| Formula | Symmetry | Theory | Volume of the unit cell (7 atoms) [Å³] | Volume per atom [Å³] |
|---|---|---|---|---|
| F5 Sc1 Sr1 | P-1 | PET-MAD-S 1.6 (machine-learned potential) | 105.0 | 15.00 |